Calculated properties

Task: estimate the r²SCAN+rVV10 result for triclinic PtB2S4O16 (space group P-1).
Answer: elastic constant (C45) -8.3 GPa, elastic constant (C46) 13.9 GPa and elastic constant (C56) -5.5 GPa

Q: What does r2SCAN give for monoclinic SrSb2B4O12 (space group C2/c)?
A: The elastic constant (C46) is 33.3 GPa.

Task: estimate the r²SCAN+U result for monoclinic MgCrF4 (space group C2/c).
Answer: elastic constant (C44) 35.4 GPa, elastic constant (C55) 57.7 GPa, elastic constant (C66) 23.9 GPa, elastic constant (C15) -1.8 GPa, elastic constant (C25) 4.2 GPa and elastic constant (C35) 18.3 GPa

Task: estimate the r2SCAN result for orthorhombic La3Au4Zn4 (space group Immm).
Answer: elastic constant (C11) 127 GPa, elastic constant (C12) 79.8 GPa, elastic constant (C13) 57.1 GPa, elastic constant (C22) 98.4 GPa, elastic constant (C23) 59.9 GPa and elastic constant (C33) 122 GPa